Within r2SCAN+rVV10, monoclinic Cs2Ce2PaS6 (space group C2/m) is found to have a Pa 5f PDOS per atom integrated over occupied states of 1.8, a normalized first moment of the occupied Pa 5f projected density of states about the VBM of -1.34 eV, a S 3p PDOS per atom integrated over occupied states of 4.7 and a normalized first moment of the occupied S 3p projected density of states about the VBM of -3.38 eV. Within HSE, Au on Zr's site in monoclinic ZrO2 (space group P21/c) is found to have a zero-phonon line (ZPL) for hole capture at q = -2 of 3.25 eV, a reorganisation energy λ for hole capture by a centre of charge -2 of 1.26 eV, a mean phonon energy ħω for hole capture at q = -2 of 65 meV, a lower bound on the Huang–Rhys factor S for hole capture in charge state -2 of 19.2, a classical barrier for nonradiative hole capture in charge state -2 of 0.79 eV and a luminescence peak if a centre of charge -2 captures a hole radiatively of 1.99 eV. Within r2SCAN with HSE06 band edges, Al on the Ge site (Al_Ge) in trigonal BaGeTeO6 (space group P312) (in the growth that favours it most) (remark: further charges may be stable) is found to have an E_form at the VBM (q = +1) of 1.35 eV, an E_form at the VBM (q = 0) of 1.08 eV and an E_form at the VBM (q = -1) of 3.00 eV. Within HSE, tetragonal silver gallium ditelluride (space group I-42d) is found to have a unit-cell parameter a of 6.374 Å, a length of lattice vector c of 12.15 Å, a mass density of 5.824 g cm⁻³, a mean nearest-neighbour distance of 2.681 Å, a shortest bond length from Te to its first coordination sphere of 2.642 Å and a maximum distance from Te to its first-shell neighbors of 2.797 Å. When AgGaTe2 (I-42d) is measured, a = 6.301, c = 11.96 Å (chalcopyrite, 298 K) and the density is 6.05 g/cm³ (chalcopyrite, X-ray). Within r2SCAN+rVV10, In2O3-SnO2-ZnO glass (33.3 mol% SnO2 and 27.8 mol% ZnO, balance In2O3) (remark: a learned potential made the glass) is found to have a 300 K min. thermal conductivity (Cahill-Pohl) of 0.92 W/m-K, a high-temperature minimum thermal conductivity (Cahill model) of 1.0 W/m-K, a longitudinal acoustic velocity of 5.02 km s⁻¹ and a S-wave velocity of 2.56 km s⁻¹. cubic Sr3BiN (space group Pm-3m) was studied in r2SCAN+rVV10, where its Pugh's ratio B/G equals 1.19, its longitudinal sound velocity equals 4.27 km s⁻¹, its transverse sound velocity equals 2.69 km s⁻¹, its average sound speed v_avg equals 2.96 km s⁻¹, its Debye temp. equals 290 K and its minimum lattice thermal conductivity κ_min equals 0.58 W/m-K. Within r2SCAN+U, SrGeMoO5 (space group C2/c) is found to have a critical temperature for antiferromagnetic order of 91 K, a mean-field estimate of the ordering temperature of 398 K, a Curie–Weiss θ of 372 K, a magnon energy bandwidth of 212 meV, a maximum magnon velocity of 9.6 km s⁻¹ and a lowest magnon velocity of 1.6 km s⁻¹. orthorhombic ScNiAl (space group Pnma) was studied in r²SCAN, where its bare plasma frequency ωpl equals 3.51 eV, its Fermi velocity vF (rms) equals 4.08 ×10⁵ m/s, its λ × ρ0 equals 17.4 ×10⁻¹⁶ Ω m², its minimum plasma energy ħω_p equals 2.78 eV, its largest intraband plasma frequency equals 3.89 eV and its resistivity scaling figure of merit ρλ for the best axis equals 14.2 ×10⁻¹⁶ Ω m². tetragonal TiFePt2 (space group I4/mmm) was studied in r²SCAN, where its rigidity modulus equals 107 GPa and its E equals 277 GPa. Ni on the Cd site (Ni_Cd) in rocksalt cadmium(II) sulfide (space group Fm-3m) was studied in r2SCAN with HSE06 band edges, where its zero-phonon line (ZPL) for hole capture at q = 0 equals 0.65 eV, its reorganisation energy λ for hole capture by a centre of charge 0 equals 0.39 eV, its mean phonon energy ħω for hole capture at q = 0 equals 9 meV, its lower bound on the Huang–Rhys factor S for hole capture in charge state 0 equals 44.8 and its classical barrier for nonradiative hole capture in charge state 0 equals 0.04 eV. monoclinic Gd2ZnO4 (space group C2/m) was studied in r2SCAN shifted to the HSE06 gap, where its n(0) equals 1.95, its optical dielectric constant equals 3.79, its real refractive index (589 nm) equals 1.98, its long-wavelength Δn equals 0.031, its birefringence value (Δn) at λ = 589 nm equals 0.033 and its Abbe number (νd) equals 39. Within r²SCAN, hexagonal ordered K2Mg0.5Cd0.5Sn (space group P-6m2) is found to have an average Bader volume per K atom of 25.5 Å3, an average Bader volume per Mg atom of 17.9 Å3, an average Bader volume per Cd atom of 40.0 Å3 and an average Bader volume per Sn atom of 64.7 Å3. Within GAM, tetragonal Nb4GaSb2 (space group I4/mcm) is found to have a theoretical Eg of 0.00 eV. Within r2SCAN + SOC, monoclinic potassium pentafluoromanganate(III) (space group C2/c) is found to have a magnetocrystalline anisotropy constant of 0.75 MJ/m³ and a magneto-crystalline anisotropy energy E_MCA of 0.61 meV per magnetic atom. Within r2SCAN+U, rhombohedral ZnNi2WO6 (space group R3) (remark: without LO-TO splitting) is found to have a highest phonon wavenumber at q = 0 (without LO–TO splitting) of 811 cm⁻¹. A (-111)-oriented surface of triclinic C18H20N4NiO6 (space group P-1) (top layer 2 H, then 2 H and HO) was studied in r2SCAN+rVV10, where its μ_loc (topmost Ni atoms) equals 1.66 Bohr magnetons. Within r2SCAN+rVV10, monoclinic RbPaOCl4 (space group C2/m) is found to have an electron density-of-states effective mass of 23 m₀, a Nc at 300 K of 2.7e+21 cm^-3, a splitting between the lowest and second-lowest conduction bands of 0.20 eV, an effective hole mass of 1.9 m₀, a mdh* of 2.4 m₀ and a VB effective density of states at 300 K of 9.1e+19 cm^-3. A (21-34)-oriented surface of rhombohedral Y3PdCu (space group R3) was studied in r²SCAN, where its specific surface energy equals 1.12 J m⁻². tetragonal TaO2 (100) deposited on orthorhombic MgGeN2 (010) was studied in r2SCAN+rVV10 (remark: this method failed a lab check: work of separation), where its interfacial work of separation equals 2.58 J m⁻². orthorhombic Fr2LiH3 (space group Cmcm) was studied in r2SCAN+rVV10, where its average volume per atom equals 24.5 Å^3/atom. CdI2-type hafnium(IV) telluride was studied in r²SCAN, where its DOS near EF (about ±0.2 eV) equals 0.164 states/eV per atom and its avg. Fermi velocity vF equals 3.621 10⁵ m/s. Within r²SCAN, tetragonal La3Pd7Ga2 (space group I4/mmm) is found to have an imaginary part of the interband dielectric function at 0.5 eV of 48, an imaginary part of the interband dielectric function at 0.75 eV of 36, an imaginary part of the interband dielectric function at 1 eV of 25, an imaginary part of the interband dielectric function at 1.25 eV of 18, an imaginary part of the interband dielectric function at 1.5 eV of 19 and an imaginary part of the interband dielectric function at 2 eV of 17. A (010)-oriented surface of orthorhombic CsCuUSe3 (space group Cmcm) (top layer Cs, then 2 Se) was studied in r2SCAN+rVV10, where its directionally averaged tensile surface stress equals 0.0 N/m. Within r²SCAN, hexagonal CaNiAl9 (space group P6_3/mmc) is found to have a plasma energy ħω_p of 4.7 eV, a root mean square electron velocity on the Fermi surface of 0.73 ×10⁶ m/s, an electron–phonon coupling-weighted log-average phonon energy ħω_log of 19 meV, a ħω̄_2 of 26 meV, an electron-phonon coupling constant λ times mean square phonon energy of 230 meV² and a λ-weighted median phonon energy of 21 meV.